Computed values

According to PBE0, a complex of N on the O site and a vacant Ga site in InGaZnO4 (P2/m) (compositionally ordered alloy) (remark: v_Ga can rearrange into a lower defect) has a binding energy for (N_O-Vac_Ga) (q = -3) formed from N_O (q = 0) + Vac_Ga (q = -3) (energy cost of separating the pair) of -0.21 eV.
At the HSE06 hybrid DFT level, a complex of O on the N site and P on the Si site in β-Si3N4 shows a binding energy for Fermi energy at the valence band edge (energy cost of separating the pair) of -1.29 eV and a binding energy for Fermi energy at mid-gap (energy cost of separating the pair) of 0.88 eV.
At the HSE06 hybrid DFT level, a complex of Zr on the Si site and the Na interstitial in quartz (SiO2) (P3_221) (remark: the host may rearrange around Zr_Si–Na_i(-1); the host may rearrange around Na_i(-1)) shows a binding energy for Fermi energy at the conduction band edge (energy cost of separating the pair) of 0.83 eV.
According to r2SCAN meta-GGA, a complex of S on the O site and Y on the Hf site in monoclinic HfO2 (P2_1/c) (remark: S_O–Y_Hf(+7) may not be converged; S_O(+8) may not be converged; a level of S_O–Y_Hf may be missing) has a binding energy for (S_O-Y_Hf) (q = +7) formed from S_O (q = +8) + Y_Hf (q = -1) (energy cost of separating the pair) of 1.65 eV.